DFT results

Formula; Symmetry; Functional; Result
MnNi₂Pd₉; P4/mmm; r2SCAN; "plasma energy ħω_p 5.56 eV; √⟨v_F²⟩ 3.98 ×10⁵ m/s; resistivity–mean free path product (ρλ) 8.93 ×10⁻¹⁶ Ω m²; lowest Drude plasma frequency 5.39 eV; maximum plasma frequency 5.64 eV; ρλ along the most favorable axis 8.33 ×10⁻¹⁶ Ω m²"
Ba₄Ir; I4₁/amd; r2SCAN; "plasma energy ħω_p 2.00 eV; √⟨v_F²⟩ 2.92 ×10⁵ m/s; resistivity–mean free path product (ρλ) 37.8 ×10⁻¹⁶ Ω m²; lowest Drude plasma frequency 1.87 eV; maximum plasma frequency 2.06 eV; ρλ along the most favorable axis 35.8 ×10⁻¹⁶ Ω m²"
Ti₂InN; R3̄m; r2SCAN; "plasma energy ħω_p 3.37 eV; √⟨v_F²⟩ 3.22 ×10⁵ m/s; resistivity–mean free path product (ρλ) 16.7 ×10⁻¹⁶ Ω m²; lowest Drude plasma frequency 3.26 eV; maximum plasma frequency 3.58 eV; ρλ along the most favorable axis 14.5 ×10⁻¹⁶ Ω m²"
Y₂ZrAs₃; I4/mmm; r2SCAN; "plasma energy ħω_p 4.08 eV; √⟨v_F²⟩ 7.29 ×10⁵ m/s; resistivity–mean free path product (ρλ) 22.1 ×10⁻¹⁶ Ω m²; lowest Drude plasma frequency 4.01 eV; maximum plasma frequency 4.22 eV; ρλ along the most favorable axis 21.9 ×10⁻¹⁶ Ω m²"
MnRh₃In₂; P3̄m1; r2SCAN; "plasma energy ħω_p 4.39 eV; √⟨v_F²⟩ 7.33 ×10⁵ m/s; resistivity–mean free path product (ρλ) 19.8 ×10⁻¹⁶ Ω m²; lowest Drude plasma frequency 3.90 eV; maximum plasma frequency 4.62 eV; ρλ along the most favorable axis 18.4 ×10⁻¹⁶ Ω m²"
MgHfRh₂; Fm3̄m; r2SCAN; "plasma energy ħω_p 3.09 eV; √⟨v_F²⟩ 5.22 ×10⁵ m/s; resistivity–mean free path product (ρλ) 29.0 ×10⁻¹⁶ Ω m²"
SrAg4Zn2; I4/mmm; r2SCAN; "plasma energy ħω_p 5.44 eV; √⟨v_F²⟩ 7.94 ×10⁵ m/s; resistivity–mean free path product (ρλ) 14.5 ×10⁻¹⁶ Ω m²; lowest Drude plasma frequency 5.33 eV; maximum plasma frequency 5.66 eV; ρλ along the most favorable axis 13.8 ×10⁻¹⁶ Ω m²"
Ti4In2CN; P-3m1; r2SCAN; "plasma energy ħω_p 3.07 eV; √⟨v_F²⟩ 3.56 ×10⁵ m/s; resistivity–mean free path product (ρλ) 20.9 ×10⁻¹⁶ Ω m²; lowest Drude plasma frequency 2.13 eV; maximum plasma frequency 3.44 eV; ρλ along the most favorable axis 16.0 ×10⁻¹⁶ Ω m²"
Y₄Ni₃Ag; Pmm2; r2SCAN; "plasma energy ħω_p 3.97 eV; √⟨v_F²⟩ 4.29 ×10⁵ m/s; resistivity–mean free path product (ρλ) 14.2 ×10⁻¹⁶ Ω m²; lowest Drude plasma frequency 2.56 eV; maximum plasma frequency 4.80 eV; ρλ along the most favorable axis 9.81 ×10⁻¹⁶ Ω m²"
BaRh₂In₉; P6/mmm; r2SCAN; "plasma energy ħω_p 2.98 eV; √⟨v_F²⟩ 6.85 ×10⁵ m/s; resistivity–mean free path product (ρλ) 40.8 ×10⁻¹⁶ Ω m²; lowest Drude plasma frequency 2.70 eV; maximum plasma frequency 3.47 eV; ρλ along the most favorable axis 31.8 ×10⁻¹⁶ Ω m²"
Pd₈Te₂Se; C2/m; r2SCAN; "plasma energy ħω_p 3.37 eV; √⟨v_F²⟩ 4.09 ×10⁵ m/s; resistivity–mean free path product (ρλ) 19.0 ×10⁻¹⁶ Ω m²; lowest Drude plasma frequency 2.59 eV; maximum plasma frequency 3.94 eV; ρλ along the most favorable axis 15.2 ×10⁻¹⁶ Ω m²"
V₃CrGa₂N₂; P3m1; r2SCAN; "plasma energy ħω_p 2.23 eV; √⟨v_F²⟩ 2.09 ×10⁵ m/s; resistivity–mean free path product (ρλ) 23.0 ×10⁻¹⁶ Ω m²; lowest Drude plasma frequency 0.81 eV; maximum plasma frequency 2.67 eV; ρλ along the most favorable axis 16.5 ×10⁻¹⁶ Ω m²"
Zn₄Ga₄Al; I4/mmm; r2SCAN; "plasma energy ħω_p 10.54 eV; √⟨v_F²⟩ 15.1 ×10⁵ m/s; resistivity–mean free path product (ρλ) 6.98 ×10⁻¹⁶ Ω m²; lowest Drude plasma frequency 10.40 eV; maximum plasma frequency 10.80 eV; ρλ along the most favorable axis 6.53 ×10⁻¹⁶ Ω m²"
BaAgAmSe₃; Cmcm; r2SCAN+rVV10; "plasma energy ħω_p 1.41 eV; √⟨v_F²⟩ 1.99 ×10⁵ m/s; resistivity–mean free path product (ρλ) 53.9 ×10⁻¹⁶ Ω m²; lowest Drude plasma frequency 0.74 eV; maximum plasma frequency 1.86 eV; ρλ along the most favorable axis 31.1 ×10⁻¹⁶ Ω m²"
Fe₅Co₄; I4/mmm; r2SCAN; "plasma energy ħω_p 6.70 eV; √⟨v_F²⟩ 6.73 ×10⁵ m/s; resistivity–mean free path product (ρλ) 9.34 ×10⁻¹⁶ Ω m²; lowest Drude plasma frequency 6.67 eV; maximum plasma frequency 6.75 eV; ρλ along the most favorable axis 8.42 ×10⁻¹⁶ Ω m²"
Mg₂SnBi; P1; r2SCAN+rVV10; "plasma energy ħω_p 0.94 eV; √⟨v_F²⟩ 4.15 ×10⁵ m/s; resistivity–mean free path product (ρλ) 248 ×10⁻¹⁶ Ω m²; lowest Drude plasma frequency 0.65 eV; maximum plasma frequency 1.29 eV; ρλ along the most favorable axis 142 ×10⁻¹⁶ Ω m²"
BaZn5; Cmcm; r2SCAN; "plasma energy ħω_p 3.88 eV; √⟨v_F²⟩ 5.62 ×10⁵ m/s; resistivity–mean free path product (ρλ) 19.8 ×10⁻¹⁶ Ω m²; lowest Drude plasma frequency 3.31 eV; maximum plasma frequency 4.48 eV; ρλ along the most favorable axis 15.4 ×10⁻¹⁶ Ω m²"
RbHgTe; Imm2; r2SCAN+rVV10; "plasma energy ħω_p 0.63 eV; √⟨v_F²⟩ 4.79 ×10⁵ m/s; resistivity–mean free path product (ρλ) 631 ×10⁻¹⁶ Ω m²; lowest Drude plasma frequency 0.51 eV; maximum plasma frequency 0.73 eV; ρλ along the most favorable axis 456 ×10⁻¹⁶ Ω m²"
SrPd₅P₂; Immm; r2SCAN; "plasma energy ħω_p 3.37 eV; √⟨v_F²⟩ 3.26 ×10⁵ m/s; resistivity–mean free path product (ρλ) 16.3 ×10⁻¹⁶ Ω m²; lowest Drude plasma frequency 2.76 eV; maximum plasma frequency 4.10 eV; ρλ along the most favorable axis 11.7 ×10⁻¹⁶ Ω m²"
Au₄GeBi; F4̄3m; r2SCAN; "plasma energy ħω_p 4.40 eV; √⟨v_F²⟩ 6.40 ×10⁵ m/s; resistivity–mean free path product (ρλ) 16.8 ×10⁻¹⁶ Ω m²"
HfZr₂P; Cmcm; r2SCAN; "plasma energy ħω_p 2.90 eV; √⟨v_F²⟩ 2.67 ×10⁵ m/s; resistivity–mean free path product (ρλ) 17.5 ×10⁻¹⁶ Ω m²; lowest Drude plasma frequency 2.47 eV; maximum plasma frequency 3.58 eV; ρλ along the most favorable axis 12.9 ×10⁻¹⁶ Ω m²"
VFeB3; Cmcm; r2SCAN; "plasma energy ħω_p 3.26 eV; √⟨v_F²⟩ 2.99 ×10⁵ m/s; resistivity–mean free path product (ρλ) 15.0 ×10⁻¹⁶ Ω m²; lowest Drude plasma frequency 2.18 eV; maximum plasma frequency 3.70 eV; ρλ along the most favorable axis 11.4 ×10⁻¹⁶ Ω m²"
ZrRuAl₃; Pm3̄m; r2SCAN; "plasma energy ħω_p 2.44 eV; √⟨v_F²⟩ 2.99 ×10⁵ m/s; resistivity–mean free path product (ρλ) 28.3 ×10⁻¹⁶ Ω m²"
Ba₂Pd₄AuGa₃; P4̄m2; r2SCAN; "plasma energy ħω_p 4.20 eV; √⟨v_F²⟩ 5.54 ×10⁵ m/s; resistivity–mean free path product (ρλ) 16.4 ×10⁻¹⁶ Ω m²; lowest Drude plasma frequency 2.91 eV; maximum plasma frequency 4.72 eV; ρλ along the most favorable axis 13.1 ×10⁻¹⁶ Ω m²"